Computed values

DFT-PBE gives VSrCsO4 (space group Cmcm) a volume of the conventional unit cell (Z = 4) of 524.7 Å³. DFT-r2SCAN gives WK12O6 (space group P2_1/c) a unit-cell volume of 1305 Å³ and a number of atoms in the cell of 38. DFT-r2SCAN predicts that Al2ZnTe4 (space group I-42m) has a unit cell volume (Z = 2) of 432.6 Å³. DFT-HSE06 predicts that ordered BaMnSn0.75Ge0.25 (space group I4mm) (remark: not the ground state; doubtful) has a conventional cell volume (24 atoms) of 747.6 Å³ and a volume per atom of 31.15 Å³. HSE06+D3(BJ) gives R-Nb2O5 (space group C2/m) a conventional cell volume (14 atoms) of 191.3 Å³ and a volume per atom of 13.67 Å³. EAM (force field) predicts that Ni9Pt2Co (space group P4/mmm) has a volume of the conventional unit cell of 135.2 Å³, a number of atoms in the cell of 12 and a volume per atom of 11.27 Å³. DFT-r2SCAN gives VZr2Te4 (space group P-1) a volume of the unit cell of 187.0 Å³ and a number of atoms in the cell of 7. DFT-r2SCAN predicts that La6PdGa2 (space group P-62m) has a conventional cell volume of 267.7 Å³, a number of formula units Z of 1 and a volume per atom of 29.74 Å³. HSE06+D3(BJ) gives TiHf2SeS5 (space group P1) a volume of the unit cell of 183.2 Å³, a number of formula units Z of 1 and a volume per atom of 20.36 Å³. vdW-DF-cx predicts that HfO2 (space group P42/nmc) has a volume of the unit cell (6 atoms) of 66.14 Å³. DFT-r2SCAN predicts that zinc-blende GaN has a unit cell volume of 91.51 Å³ and a number of atoms in the cell of 8. PET-OMat-S (machine-learned potential) predicts that AlPdZrLi (space group P4_2/mmc) has a cell volume V of 131.4 Å³, a number of formula units Z of 2 and a volume per atom of 16.43 Å³. DFT (LDA) predicts that orthorhombic Ga2Se3 (space group Imm2) has a volume of the conventional unit cell (10 atoms) of 233.9 Å³. DFT-PBEsol predicts that orthorhombic MgSiN2 (space group Pna21) has a cell volume of 170.5 Å³ and a number of formula units Z of 4. DFT-r2SCAN predicts that NbLu2LiO6 (space group Pmn2_1) has a cell volume V (20 atoms) of 255.0 Å³. DFT-r2SCAN predicts that Al2Si2O7 (space group C2/c) has a unit-cell volume (Z = 4) of 462.9 Å³. DFT-r2SCAN predicts that SrGaSnH (space group P3m1) has a unit cell volume of 88.55 Å³ and a number of atoms in the cell of 4. r2SCAN+D3(BJ) gives Bi2AsSe2 (space group C2/m) a unit cell volume (Z = 4) of 554.5 Å³ and a volume per atom of 27.72 Å³. r2SCAN+rVV10 gives ScO(NH2) (space group Pmmn) a cell volume V (Z = 2) of 97.80 Å³. DFT-r2SCAN predicts that InAu3Ge (space group P2_1/m) has a unit cell volume of 203.4 Å³, a number of atoms in the cell of 10 and a volume per atom of 20.34 Å³. DFT-PBEsol gives InScN2 (space group P3m1) a volume of the unit cell of 117.0 Å³, a number of formula units Z of 2 and a volume per atom of 14.63 Å³. DFT-r2SCAN gives LaRhGe (space group P21/c) a unit-cell volume (12 atoms) of 262.4 Å³. DFT-r2SCAN predicts that Ba3LaAl8 (space group R3m) has a unit-cell volume (hexagonal axes) of 888.1 Å³ and a number of formula units Z of 3. DFT-PBEsol predicts that In2RbClBr2 (space group I4/mmm) has a volume of the unit cell of 413.8 Å³ and a number of atoms in the cell of 12.